At the PBE level, FeRhGe (Pnma) shows a largest atom-resolved magnetic moment of 2.54 μB, a J_s of 0.00 T, a magnitude of the spin polarization at the Fermi level of 0.0 % and an energy advantage of parallel spin alignment over the best alternative arrangement of -2 meV per magnetic atom. According to r2SCAN+D4, ScNbI6 (P2/m) has a largest atom-resolved magnetic moment of 0.66 μB, a J_s of 0.00 T and an energy advantage of parallel spin alignment over the best alternative arrangement of -1 meV per magnetic atom. At the r2SCAN level, tetragonal Cu₂TiH (P4/nmm) shows a largest atom-resolved magnetic moment of 0.31 μB, a J_s of 0.16 T, a magnitude of the spin polarization at the Fermi level of 15 % and an energy advantage of parallel spin alignment over the best alternative arrangement of 1 meV per magnetic atom. At the r2SCAN+rVV10 level, tetragonal TcCs₂I₄Cl₂ (I4/mmm) shows a largest atom-resolved magnetic moment of 2.09 μB, a J_s of 0.00 T and an energy advantage of parallel spin alignment over the best alternative arrangement of -11 meV per magnetic atom.